* BaB2Se4 [Cc], interstitial Se: r2SCAN+rVV10 with HSE06 band edges zero-phonon energy for electron capture at a centre of charge +2 2.21 eV, lattice reorganization energy λ (e⁻ capture, initial q = +2) 0.86 eV, average vibrational quantum for electron capture by a centre of charge +2 27 meV, lower-bound Huang-Rhys factor for capture of an electron by the defect with charge +2 31.5, classical barrier for electron capture by multiphonon emission at a center of charge +2 0.53 eV, PL band maximum ħω_max for radiative capture of a CBM electron in charge state +2 1.35 eV
* rhombohedral Y3InO6 [R-3, rhombohedral], magnesium replacing indium (Mg(In)), Wyck. 3a, frac. coords. 0 0 0: r2SCAN with HSE06 band edges zero-phonon energy for electron capture at a centre of charge 0 4.13 eV, lattice reorganization energy λ (e⁻ capture, initial q = 0) 1.11 eV, average vibrational quantum for electron capture by a centre of charge 0 54 meV, lower-bound Huang-Rhys factor for capture of an electron by the defect with charge 0 20.6, classical barrier for electron capture by multiphonon emission at a center of charge 0 2.06 eV, PL band maximum ħω_max for radiative capture of a CBM electron in charge state 0 3.02 eV
* cubic BaSnO3 [Pm-3m], interstitial Sn: r2SCAN with HSE06 band edges (remark: further charges may be stable) 0–0 transition energy for hole capture starting from charge state +3 1.54 eV, reorganization energy for hole capture by the q = +3 defect 0.86 eV, average phonon energy ⟨ħω⟩ for hole trapping at a defect of charge +3 55 meV, emission bandwidth at 300 K for hole capture by a center of charge +3 0.58 eV
* monoclinic Cd2(SO4)(OH)2 [C2/c, monoclinic], vanadium replacing cadmium: r2SCAN with HSE06 band edges zero-phonon energy for electron capture at a centre of charge +2 3.33 eV, lattice reorganization energy λ (e⁻ capture, initial q = +2) 1.22 eV, average vibrational quantum for electron capture by a centre of charge +2 101 meV, classical barrier for electron capture by multiphonon emission at a center of charge +2 0.91 eV, PL band maximum ħω_max for radiative capture of a CBM electron in charge state +2 2.11 eV, PL band width W(300 K) for electron capture by the +2 state 0.84 eV
* Ba2MgB6O12 [R-3], La on Ba's site: r2SCAN with HSE06 band edges 0–0 transition energy for hole capture starting from charge state -1 4.98 eV, reorganization energy for hole capture by the q = -1 defect 2.24 eV, average phonon energy ⟨ħω⟩ for hole trapping at a defect of charge -1 92 meV, classical energy barrier for hole capture by multiphonon emission at charge -1 0.84 eV, free-to-bound emission peak (radiative hole capture, initial q = -1) 2.74 eV, emission bandwidth at 300 K for hole capture by a center of charge -1 1.10 eV
* olivine-type MgAl2S4, magnesium-site vacancy (V(Mg)): r2SCAN with HSE06 band edges (remark: further charges may be stable) zero-phonon energy for electron capture at a centre of charge -1 2.55 eV, lattice reorganization energy λ (e⁻ capture, initial q = -1) 0.58 eV, average vibrational quantum for electron capture by a centre of charge -1 42 meV, lower-bound Huang-Rhys factor for capture of an electron by the defect with charge -1 14.0, classical barrier for electron capture by multiphonon emission at a center of charge -1 1.65 eV, PL band maximum ħω_max for radiative capture of a CBM electron in charge state -1 1.96 eV
* orthorhombic TeO2 [Fdd2, orthorhombic], chlorine replacing oxygen (Cl(O)): r2SCAN with HSE06 band edges 0–0 transition energy for hole capture starting from charge state 0 2.84 eV, reorganization energy for hole capture by the q = 0 defect 1.34 eV, average phonon energy ⟨ħω⟩ for hole trapping at a defect of charge 0 38 meV, lower-bound Huang-Rhys factor for capture of a hole by the defect with charge 0 35.1, classical energy barrier for hole capture by multiphonon emission at charge 0 0.42 eV, free-to-bound emission peak (radiative hole capture, initial q = 0) 1.50 eV
* rhombohedral Sc3GaO6 [R-3, rhombohedral], magnesium replacing scandium (Mg(Sc)): r2SCAN with HSE06 band edges (remark: further charges may be stable) zero-phonon energy for electron capture at a centre of charge 0 5.19 eV, lattice reorganization energy λ (e⁻ capture, initial q = 0) 1.13 eV, average vibrational quantum for electron capture by a centre of charge 0 58 meV, lower-bound Huang-Rhys factor for capture of an electron by the defect with charge 0 19.4, classical barrier for electron capture by multiphonon emission at a center of charge 0 3.65 eV, PL band maximum ħω_max for radiative capture of a CBM electron in charge state 0 4.06 eV
* Bi2(SeO3)3 [P21/c], Sn on Bi's site, site 4e at 0.33 0.13 0.69: r2SCAN with HSE06 band edges zero-phonon energy for electron capture at a centre of charge 0 2.74 eV, lattice reorganization energy λ (e⁻ capture, initial q = 0) 1.39 eV, average vibrational quantum for electron capture by a centre of charge 0 49 meV, lower-bound Huang-Rhys factor for capture of an electron by the defect with charge 0 28.0, classical barrier for electron capture by multiphonon emission at a center of charge 0 0.33 eV, PL band maximum ħω_max for radiative capture of a CBM electron in charge state 0 1.35 eV
* m-ZrO2, interstitial copper atom (Cu(i)): HSE06 (remark: further charges may be stable) zero-phonon energy for electron capture at a centre of charge +2 2.79 eV, lattice reorganization energy λ (e⁻ capture, initial q = +2) 1.50 eV, average vibrational quantum for electron capture by a centre of charge +2 61 meV, classical barrier for electron capture by multiphonon emission at a center of charge +2 0.28 eV, PL band maximum ħω_max for radiative capture of a CBM electron in charge state +2 1.29 eV, PL band width W(300 K) for electron capture by the +2 state 0.78 eV
* tetragonal Zn2SnSiAs4 [I-4, tetragonal], tin on the zinc site (Sn(Zn)), Wyck. 2a, frac. coords. 0 0 0: r2SCAN with HSE06 band edges 0–0 transition energy for hole capture starting from charge state +1 1.13 eV, reorganization energy for hole capture by the q = +1 defect 0.19 eV, average phonon energy ⟨ħω⟩ for hole trapping at a defect of charge +1 24 meV, lower-bound Huang-Rhys factor for capture of a hole by the defect with charge +1 8.0, classical energy barrier for hole capture by multiphonon emission at charge +1 1.14 eV, free-to-bound emission peak (radiative hole capture, initial q = +1) 0.94 eV
* cubic Dy2O3, interstitial chromium atom (Cr(i)): r2SCAN with HSE06 band edges (remark: further charges may be stable) 0–0 transition energy for hole capture starting from charge state +2 3.15 eV, reorganization energy for hole capture by the q = +2 defect 1.59 eV, average phonon energy ⟨ħω⟩ for hole trapping at a defect of charge +2 46 meV, lower-bound Huang-Rhys factor for capture of a hole by the defect with charge +2 34.5, classical energy barrier for hole capture by multiphonon emission at charge +2 0.38 eV, free-to-bound emission peak (radiative hole capture, initial q = +2) 1.56 eV
* BiCuW2O8 [P-1], Bi vacancy: r2SCAN with HSE06 band edges (remark: further charges may be stable) zero-phonon energy for electron capture at a centre of charge -2 1.76 eV, lattice reorganization energy λ (e⁻ capture, initial q = -2) 0.48 eV, average vibrational quantum for electron capture by a centre of charge -2 54 meV, lower-bound Huang-Rhys factor for capture of an electron by the defect with charge -2 8.9, classical barrier for electron capture by multiphonon emission at a center of charge -2 0.85 eV, PL band maximum ħω_max for radiative capture of a CBM electron in charge state -2 1.28 eV
* orthorhombic SrB2O4 [Pbcn, orthorhombic], interstitial strontium (Sr(i)): r2SCAN with HSE06 band edges (remark: further charges may be stable) 0–0 transition energy for hole capture starting from charge state +1 5.08 eV, reorganization energy for hole capture by the q = +1 defect 2.03 eV, average phonon energy ⟨ħω⟩ for hole trapping at a defect of charge +1 89 meV, free-to-bound emission peak (radiative hole capture, initial q = +1) 3.06 eV, emission bandwidth at 300 K for hole capture by a center of charge +1 1.03 eV
* rhombohedral Li4TaNb3O12 [R3, rhombohedral], tantalum-site vacancy (V(Ta)): r2SCAN with HSE06 band edges 0–0 transition energy for hole capture starting from charge state -1 2.54 eV, reorganization energy for hole capture by the q = -1 defect 1.91 eV
* cubic Ba2AlNbO6 [Fm-3m, cubic], silicon replacing aluminum (Si(Al)): r2SCAN with HSE06 band edges (remark: further charges may be stable) 0–0 transition energy for hole capture starting from charge state 0 3.87 eV, reorganization energy for hole capture by the q = 0 defect 0.84 eV, average phonon energy ⟨ħω⟩ for hole trapping at a defect of charge 0 79 meV, lower-bound Huang-Rhys factor for capture of a hole by the defect with charge 0 10.6, classical energy barrier for hole capture by multiphonon emission at charge 0 2.75 eV, free-to-bound emission peak (radiative hole capture, initial q = 0) 3.03 eV
* tetragonal CdZnTe2 [I-42d, tetragonal], interstitial cadmium (Cd(i)): r2SCAN+rVV10 with HSE06 band edges (remark: further charges may be stable) 0–0 transition energy for hole capture starting from charge state +1 1.09 eV, reorganization energy for hole capture by the q = +1 defect 0.33 eV, free-to-bound emission peak (radiative hole capture, initial q = +1) 0.76 eV, emission bandwidth at 300 K for hole capture by a center of charge +1 0.31 eV
* chalcopyrite LiAlTe2, fluorine replacing tellurium (F(Te)): r2SCAN+rVV10 with HSE06 band edges 0–0 transition energy for hole capture starting from charge state 0 1.63 eV, reorganization energy for hole capture by the q = 0 defect 1.03 eV, free-to-bound emission peak (radiative hole capture, initial q = 0) 0.59 eV, emission bandwidth at 300 K for hole capture by a center of charge 0 0.56 eV
* kesterite AgCuZnSnSe<sub>4</sub>, Pr atom occupying an Ag lattice site: r2SCAN+rVV10 with HSE06 band edges (remark: further charges may be stable) 0–0 transition energy for hole capture starting from charge state +1 0.54 eV, reorganization energy for hole capture by the q = +1 defect 0.36 eV, average phonon energy ⟨ħω⟩ for hole trapping at a defect of charge +1 11 meV, classical energy barrier for hole capture by multiphonon emission at charge +1 0.02 eV
* tetragonal MgHgCd2Se4 [I-42m, tetragonal], iron replacing magnesium (Fe(Mg)): r2SCAN+rVV10 with HSE06 band edges 0–0 transition energy for hole capture starting from charge state 0 0.96 eV, reorganization energy for hole capture by the q = 0 defect 0.23 eV, average phonon energy ⟨ħω⟩ for hole trapping at a defect of charge 0 19 meV, lower-bound Huang-Rhys factor for capture of a hole by the defect with charge 0 12.1, classical energy barrier for hole capture by multiphonon emission at charge 0 0.58 eV, free-to-bound emission peak (radiative hole capture, initial q = 0) 0.73 eV
* tetragonal LaCuOS [P4/nmm, tetragonal], interstitial hydrogen atom (H(i)): r2SCAN with HSE06 band edges zero-phonon energy for electron capture at a centre of charge 0 1.81 eV, lattice reorganization energy λ (e⁻ capture, initial q = 0) 0.49 eV, average vibrational quantum for electron capture by a centre of charge 0 68 meV, classical barrier for electron capture by multiphonon emission at a center of charge 0 0.89 eV, PL band maximum ħω_max for radiative capture of a CBM electron in charge state 0 1.32 eV, PL band width W(300 K) for electron capture by the 0 state 0.46 eV
* Cu2ZnSnS4 [Pmn21], Er on Cu's site: r2SCAN with HSE06 band edges (remark: further charges may be stable) 0–0 transition energy for hole capture starting from charge state +1 0.86 eV, reorganization energy for hole capture by the q = +1 defect 0.40 eV, average phonon energy ⟨ħω⟩ for hole trapping at a defect of charge +1 25 meV, lower-bound Huang-Rhys factor for capture of a hole by the defect with charge +1 15.8, classical energy barrier for hole capture by multiphonon emission at charge +1 0.13 eV, free-to-bound emission peak (radiative hole capture, initial q = +1) 0.46 eV
* orthorhombic MgCrO4 [Cmcm, orthorhombic], aluminum replacing magnesium (Al(Mg)): r2SCAN with HSE06 band edges (remark: further charges may be stable) 0–0 transition energy for hole capture starting from charge state 0 2.62 eV, reorganization energy for hole capture by the q = 0 defect 0.76 eV, average phonon energy ⟨ħω⟩ for hole trapping at a defect of charge 0 92 meV, lower-bound Huang-Rhys factor for capture of a hole by the defect with charge 0 8.2, classical energy barrier for hole capture by multiphonon emission at charge 0 1.15 eV, free-to-bound emission peak (radiative hole capture, initial q = 0) 1.87 eV
* tetragonal Sr3Te2S [I4/mmm, tetragonal], tellurium-site vacancy (V(Te)): r2SCAN+rVV10 with HSE06 band edges (remark: further charges may be stable) zero-phonon energy for electron capture at a centre of charge +2 1.58 eV, lattice reorganization energy λ (e⁻ capture, initial q = +2) 0.45 eV, average vibrational quantum for electron capture by a centre of charge +2 18 meV, lower-bound Huang-Rhys factor for capture of an electron by the defect with charge +2 25.5, classical barrier for electron capture by multiphonon emission at a center of charge +2 0.70 eV, PL band maximum ħω_max for radiative capture of a CBM electron in charge state +2 1.12 eV